{"formula": "calcium magnesium antimonide (CaMg2Sb2)", "sg": "P-3m1", "xc": "r2SCAN meta-GGA", "E_form [eV/atom]": -0.89}
{"formula": "C13H17BO3", "sg": "P-1", "xc": "r²SCAN+rVV10", "E_form [eV/atom]": -0.30}
{"formula": "barium oxide (BaO)", "sg": "F-43m", "xc": "RPA@r²SCAN", "E_form [eV/atom]": -2.67, "experiment": "BaO (Fm-3m): formation enthalpy -548 kJ/mol (298.15 K)"}
{"formula": "Ir-Cu compound IrCu3", "sg": "P63/mmc", "xc": "MACE-MPA-0 (machine-learned potential)", "E_form [eV/atom]": 0.14}